DFT results

With r2SCAN, we obtain for Na2ZnF5 (space group Immm) an interband part of Im ε(ω) at a photon energy of 3 eV of 1.8 and an interband part of Im ε(ω) at a photon energy of 5 eV of 0.01. With r2SCAN, we obtain for Ba2RhPtZn6 (space group Fm-3m) an interband part of Im ε(ω) at a photon energy of 3 eV of 15 and an interband part of Im ε(ω) at a photon energy of 5 eV of 6.6. With r2SCAN, we obtain for Ta3PdCu (space group I4mm) an interband part of Im ε(ω) at a photon energy of 0.5 eV of 76, an interband part of Im ε(ω) at a photon energy of 0.75 eV of 39, an interband part of Im ε(ω) at a photon energy of 1 eV of 27, an interband part of Im ε(ω) at a photon energy of 1.25 eV of 28, an interband part of Im ε(ω) at a photon energy of 1.5 eV of 19 and an interband part of Im ε(ω) at a photon energy of 2 eV of 23. With r2SCAN, we obtain for Ba2AgGa (space group P21/m) an interband part of Im ε(ω) at a photon energy of 3 eV of 7.1 and an interband part of Im ε(ω) at a photon energy of 5 eV of 3.2. Calculations on SrRh2Sn (space group P63/mmc) with r2SCAN yield an interband part of Im ε(ω) at a photon energy of 0.5 eV of 25, an interband part of Im ε(ω) at a photon energy of 0.75 eV of 63, an interband part of Im ε(ω) at a photon energy of 1 eV of 42, an interband part of Im ε(ω) at a photon energy of 1.25 eV of 24, an interband part of Im ε(ω) at a photon energy of 1.5 eV of 16 and an interband part of Im ε(ω) at a photon energy of 2 eV of 10. Calculations on Y2MgSn2 (space group P4/mbm) with r2SCAN yield an interband part of Im ε(ω) at a photon energy of 3 eV of 16 and an interband part of Im ε(ω) at a photon energy of 5 eV of 6.9. With r2SCAN, we obtain for Pt2HfSn (space group Cmcm) an interband part of Im ε(ω) at a photon energy of 3 eV of 15 and an interband part of Im ε(ω) at a photon energy of 5 eV of 11. Calculations on Sr2Au3Ga2 (space group Cmcm) with r2SCAN yield an interband part of Im ε(ω) at a photon energy of 3 eV of 9.8 and an interband part of Im ε(ω) at a photon energy of 5 eV of 5.4. With r2SCAN, we obtain for UAl (space group Pmma) an interband part of Im ε(ω) at a photon energy of 0.5 eV of 122, an interband part of Im ε(ω) at a photon energy of 0.75 eV of 74, an interband part of Im ε(ω) at a photon energy of 1 eV of 64, an interband part of Im ε(ω) at a photon energy of 1.25 eV of 50, an interband part of Im ε(ω) at a photon energy of 1.5 eV of 43 and an interband part of Im ε(ω) at a photon energy of 2 eV of 39. Calculations on Sc3Pd2Al7 (space group R-3m) with r2SCAN yield an interband part of Im ε(ω) at a photon energy of 0.5 eV of 65, an interband part of Im ε(ω) at a photon energy of 0.75 eV of 33, an interband part of Im ε(ω) at a photon energy of 1 eV of 21, an interband part of Im ε(ω) at a photon energy of 1.25 eV of 18, an interband part of Im ε(ω) at a photon energy of 1.5 eV of 18 and an interband part of Im ε(ω) at a photon energy of 2 eV of 20. With r2SCAN, we obtain for Mg6ZnAl2 (space group P-62m) an interband part of Im ε(ω) at a photon energy of 3 eV of 6.4 and an interband part of Im ε(ω) at a photon energy of 5 eV of 1.1. With r2SCAN, we obtain for Sr3Ag2Al9 (space group Immm) an interband part of Im ε(ω) at a photon energy of 3 eV of 16 and an interband part of Im ε(ω) at a photon energy of 5 eV of 3.9. Calculations on LaMnPdSi2 (space group I-4m2) with r2SCAN yield an interband part of Im ε(ω) at a photon energy of 0.5 eV of 25, an interband part of Im ε(ω) at a photon energy of 0.75 eV of 22, an interband part of Im ε(ω) at a photon energy of 1 eV of 16, an interband part of Im ε(ω) at a photon energy of 1.25 eV of 13, an interband part of Im ε(ω) at a photon energy of 1.5 eV of 16 and an interband part of Im ε(ω) at a photon energy of 2 eV of 18. Calculations on Ca4Ag3Sn (space group R-3m) with r2SCAN yield an interband part of Im ε(ω) at a photon energy of 0.5 eV of 24, an interband part of Im ε(ω) at a photon energy of 0.75 eV of 22, an interband part of Im ε(ω) at a photon energy of 1 eV of 37, an interband part of Im ε(ω) at a photon energy of 1.25 eV of 36, an interband part of Im ε(ω) at a photon energy of 1.5 eV of 17 and an interband part of Im ε(ω) at a photon energy of 2 eV of 7.0. Calculations on La2HfPt3Ge4 (space group P-4m2) with r2SCAN yield an interband part of Im ε(ω) at a photon energy of 0.5 eV of 40, an interband part of Im ε(ω) at a photon energy of 0.75 eV of 25, an interband part of Im ε(ω) at a photon energy of 1 eV of 24, an interband part of Im ε(ω) at a photon energy of 1.25 eV of 22, an interband part of Im ε(ω) at a photon energy of 1.5 eV of 19 and an interband part of Im ε(ω) at a photon energy of 2 eV of 18. With r2SCAN, we obtain for CaYAuIn (space group P4mm) an interband part of Im ε(ω) at a photon energy of 3 eV of 10 and an interband part of Im ε(ω) at a photon energy of 5 eV of 4.5. With r2SCAN, we obtain for SrGaGe (space group Imm2) an interband part of Im ε(ω) at a photon energy of 3 eV of 13 and an interband part of Im ε(ω) at a photon energy of 5 eV of 6.6. With r2SCAN, we obtain for La2AlSn2 (space group Immm) an interband part of Im ε(ω) at a photon energy of 3 eV of 15 and an interband part of Im ε(ω) at a photon energy of 5 eV of 9.1. With r2SCAN+U, we obtain for MnIrO4 (space group I41md) an interband part of Im ε(ω) at a photon energy of 3 eV of 6.4 and an interband part of Im ε(ω) at a photon energy of 5 eV of 5.3. Calculations on TiNb14Al (space group P4/mmm) with r2SCAN yield an interband part of Im ε(ω) at a photon energy of 3 eV of 18 and an interband part of Im ε(ω) at a photon energy of 5 eV of 17. With r2SCAN, we obtain for Sc5Mg2Rh2Cu (space group P4/mbm) an interband part of Im ε(ω) at a photon energy of 0.5 eV of 77, an interband part of Im ε(ω) at a photon energy of 0.75 eV of 43, an interband part of Im ε(ω) at a photon energy of 1 eV of 35, an interband part of Im ε(ω) at a photon energy of 1.25 eV of 26, an interband part of Im ε(ω) at a photon energy of 1.5 eV of 20 and an interband part of Im ε(ω) at a photon energy of 2 eV of 15. Calculations on MgMoRh6 (space group P4/mmm) with r2SCAN yield an interband part of Im ε(ω) at a photon energy of 3 eV of 21 and an interband part of Im ε(ω) at a photon energy of 5 eV of 6.1. With r2SCAN, we obtain for Sc3Ir2CuAl3 (space group P-62m) an interband part of Im ε(ω) at a photon energy of 3 eV of 14 and an interband part of Im ε(ω) at a photon energy of 5 eV of 6.8. Calculations on Hf4GeC3 (space group P63/mmc) with r2SCAN yield an interband part of Im ε(ω) at a photon energy of 3 eV of 12 and an interband part of Im ε(ω) at a photon energy of 5 eV of 8.2. With r2SCAN, we obtain for BaMgZn2Al2 (space group P-3m1) an interband part of Im ε(ω) at a photon energy of 3 eV of 11 and an interband part of Im ε(ω) at a photon energy of 5 eV of 3.8. With r2SCAN, we obtain for CaNiSi (space group P21/c) an interband part of Im ε(ω) at a photon energy of 0.5 eV of 32, an interband part of Im ε(ω) at a photon energy of 0.75 eV of 39, an interband part of Im ε(ω) at a photon energy of 1 eV of 39, an interband part of Im ε(ω) at a photon energy of 1.25 eV of 28, an interband part of Im ε(ω) at a photon energy of 1.5 eV of 23 and an interband part of Im ε(ω) at a photon energy of 2 eV of 17. Calculations on Zr5GaSb3 (space group P63/mcm) with r2SCAN yield an interband part of Im ε(ω) at a photon energy of 0.5 eV of 63, an interband part of Im ε(ω) at a photon energy of 0.75 eV of 52, an interband part of Im ε(ω) at a photon energy of 1 eV of 44, an interband part of Im ε(ω) at a photon energy of 1.25 eV of 33, an interband part of Im ε(ω) at a photon energy of 1.5 eV of 29 and an interband part of Im ε(ω) at a photon energy of 2 eV of 19. Calculations on LaPd3Ge (space group Cmcm) with r2SCAN yield an interband part of Im ε(ω) at a photon energy of 3 eV of 12 and an interband part of Im ε(ω) at a photon energy of 5 eV of 6.7. With r2SCAN, we obtain for ordered Hf0.5Zr1.5BiP (space group P3m1) an interband part of Im ε(ω) at a photon energy of 3 eV of 17 and an interband part of Im ε(ω) at a photon energy of 5 eV of 8.8. Calculations on Mg6In2Sn (space group P42/mnm) with r2SCAN yield an interband part of Im ε(ω) at a photon energy of 3 eV of 5.4 and an interband part of Im ε(ω) at a photon energy of 5 eV of 1.3. Calculations on Cu3Sb (space group P63/mmc) with r2SCAN yield an interband part of Im ε(ω) at a photon energy of 0.5 eV of 53, an interband part of Im ε(ω) at a photon energy of 0.75 eV of 60, an interband part of Im ε(ω) at a photon energy of 1 eV of 51, an interband part of Im ε(ω) at a photon energy of 1.25 eV of 42, an interband part of Im ε(ω) at a photon energy of 1.5 eV of 43 and an interband part of Im ε(ω) at a photon energy of 2 eV of 23. Calculations on La2PtGe (space group P21/m) with r2SCAN yield an interband part of Im ε(ω) at a photon energy of 3 eV of 9.3 and an interband part of Im ε(ω) at a photon energy of 5 eV of 9.4.